Computed values

NaGaI2 (P4/mmm, No. 123)
functional: HSE
computed bandgap: 1.86 eV

TlScF6 (R-3, No. 148), at a pressure of 5 GPa
functional: DFT-LDA
lowest optical-branch frequency at the BZ center (negative for an imaginary mode): 40.30 1/cm

Cd2SnO4 (Imma, No. 74), at the lattice parameters of Mg2SnO4
functional: GGA-PBEsol
computed lowest direct bandgap: 0.719 eV

Cs3Ag3Sb2 (R-3m, No. 166)
functional: r2SCAN+rVV10
bulk elastic modulus: 20 GPa

Cu3AsSe4 (I-42m), +1.6% uniaxial strain along [001], other dimensions held
functional: PET-OMAD-S (machine-learned potential)
lowest optical-branch frequency at the BZ center (negative for an imaginary mode): 62.32 1/cm

ZrNbSe2Te2 (P3m1, No. 156)
functional: BEEF-vdW
formation energy from the elements: -0.82 eV/atom

Ti4CdAg (P4/mmm)
functional: GGA-PBEsol
electronic DOS in a window of about ±0.2 eV centered on the Fermi energy: 0.766 states/eV per atom
G_VRH: 44.33 GPa
Young's modulus (Voigt–Reuss–Hill average): 117.4 GPa
C11: 204.3 GPa
C12: 34.00 GPa
C13: 91.04 GPa

Im-3 IrP3(100) on P42/nmc ZrO2(001)
functional: r2SCAN+rVV10
work of separation W_sep: 0.76 J/m^2
smallest cross-interface atomic separation: 1.64 angstrom
interface dipole (ID): 0.92 eV

ZrRhCuAl (F-43m, No. 216)
functional: r²SCAN
remark: metallic, and in good metals electrons carry most of the heat
B/G: 4.89
v_l: 5.21 km/s
transverse sound velocity: 2.09 km/s
v_m: 2.36 km/s
Debye temperature (Θ_D): 283 K
κ_min: 0.84 W/(m·K)

Cu8P (I4/mmm, No. 139)
functional: GGA-PBEsol
C33: 205.2 GPa
C44: 75.28 GPa
Hill-averaged Poisson ratio: 0.366
isotropic aggregate V_P: 5.142 km/s
speed of sound (shear waves, polycrystal): 2.364 km/s
elastic Debye temperature θ_D: 352.3 K

Cd2Ge2As3P (C2), Sb on Ge's site
functional: HSE
(+/0) level relative to the valence band maximum: 0.82 eV
(+/0) level's depth below the conduction band minimum: 0.00 eV

P-6m2 MoC(10-10) on R-3m RbErO2(0001)
functional: r2SCAN+rVV10 with HSE06 band edges
remark: this method failed a lab check: a barrier's change between two metals on one substrate; 4f levels left out
electron injection barrier: 4.37 eV
hole injection barrier: 0.72 eV